We ran r2SCAN meta-GGA on the (100) surface of AuVO3 (space group Imma) and found that its surface formation energy is 0.1 J/m^2.
When holes in NbBO4 (space group I41/amd) is calculated with HSE06+SOC, the peak thermoelectric power factor per relaxation time at 300 K is 9.7 ×10¹⁰ W/(m K² s), the peak thermoelectric power factor per relaxation time at 600 K is 24 ×10¹⁰ W/(m K² s) and the peak thermoelectric power factor per relaxation time at 900 K is 43 ×10¹⁰ W/(m K² s).
When Cu$_2$HgS$_2$Se$_2$Sn (space group C2) (at a temperature of 300 K) is calculated with r2SCAN meta-GGA, the phonon thermal conductivity is 1.7 W/mK, the isotope-pure lattice thermal conductivity (LTC) is 1.7 W/mK, the lattice thermal conductivity at a grain size of 100 nm is 0.94 W/mK, the thermal diffusivity due to phonons is 0.98 mm²/s, the C$_V$ is 1.70 MJ/(m³ K) and the heat-capacity-weighted anharmonic linewidth (% of frequency) is 4.1.
When double perovskite CoMnO$_6$Y$_2$ (at a temperature of 600 K) is calculated with r2SCAN+U, the median mean free path Λ of thermal energy carriers is 20 nm, the median speed of heat-carrying phonons is 3.5 km s⁻¹ and the median relaxation time τ of the heat carriers is 4.2 ps.
When MgO$_6$PdY$_2$ (space group P2$_1$/c) is calculated with r2SCAN meta-GGA, the occupation n_4d per Y atom is 1.2, the barycentre of the filled part of the Y 4d band referenced to the valence band edge E$_v$ is -2.98 eV, the occupation n_4d per Pd atom is 7.9, the barycentre of the filled part of the Pd 4d band referenced to the valence band edge E$_v$ is -3.75 eV, the occupation n_2p per O atom is 5.0 and the barycentre of the filled part of the O 2p band referenced to the valence band edge E$_v$ is -2.46 eV.
We ran r2SCAN+rVV10 on BiSbAs (space group C2/m) and found that its DOS(E$_F$) is 0.11 per eV per atom.
When Cu3Si (space group Imm2) is calculated with r2SCAN meta-GGA, the worst-axis ρ$_{0λ}$ is 10.3 ×10⁻¹⁶ Ω m².
When a single molybdenum impurity atom in C49-titanium disilicide is calculated with r2SCAN meta-GGA (remark: it replaces Ti; with a chemical potential of -1.64 eV for the replaced atom), the solution energy E$_{sol}$ (elemental solute reference) is -0.31 eV.
We ran r2SCAN meta-GGA on As$_2$LaO$_8$Sc (space group P-3m1) and found that its ratio of bulk to shear moduli (K/G) is 2.69, its P-wave velocity V$_P$ is 6.06 km s⁻¹, its S-wave velocity V$_S$ is 3.02 km s⁻¹, its mean sound speed is 3.39 km s⁻¹, its Debye temperature (Θ$_D$) is 412 K and its κ$_L$,min is 1.1 W/mK.
When C14H26N4O10 (space group P-1) is calculated with HSE06 hybrid DFT, the calculated E$_{gap}$ is 4.4 eV.
We ran PET-OMAD-S (machine-learned potential) on NNi$_2$OZr$_6$ (space group C2/m) and found that its bulk modulus is 149 GPa.
We ran r2SCAN meta-GGA on a chemically disordered alloy of Ge$_{1.889}$Si$_{1.111}$N$_4$ (space group P6$_3$/m) and found that its E$_{mix}$ is 6.4 meV per atom, its regular-solution coefficient of the mixing energy is 0.064 eV per shared site, its density ρ is 4.60 g/cm3 and its volume in excess of the Vegard's law prediction is -0.2 %.
We ran r2SCAN+rVV10 with HSE06 band edges on a Zn-on-Ag antisite defect in AgInTe$_4$Zn$_2$ (space group I-42m) (optimal growth conditions for forming the defect) and found that its defect formation energy at the valence band maximum (q = +1) is -0.44 eV, its defect formation energy at the valence band maximum (q = 0) is 1.08 eV and its defect formation energy at the valence band maximum (q = -1) is 2.99 eV.
When a missing Be atom in BeCdGe$_2$P$_4$ (space group I-4) (optimal growth conditions for forming the defect) is calculated with r2SCAN with HSE06 band edges (remark: further charges may be stable), the defect formation energy at the valence band maximum (q = +1) is 1.38 eV, the defect formation energy at the valence band maximum (q = 0) is 1.55 eV, the defect formation energy at the valence band maximum (q = -1) is 2.50 eV and the defect formation energy at the valence band maximum (q = -2) is 2.97 eV.
We ran r2SCAN+rVV10 with HSE06 band edges on a Cl-for-O substitution in α-lead monoxide (optimal growth conditions for forming the defect) (remark: further charges may be stable) and found that its defect formation energy with E$_F$ halfway between the VBM and CBM is 1.56 eV.
We ran r2SCAN meta-GGA on α-tungsten diphosphide ((100) biaxial strain, ε$_∥$ = +3%, ε$_⊥$ = 0) and found that its DOS within ~0.2 eV of E$_F$ is 0.295 states/eV per atom, its energy difference ΔE with respect to the unstrained lattice is 35.87 meV per atom and its half-trace of the in-plane stress tensor (compression negative) is 12.12 GPa.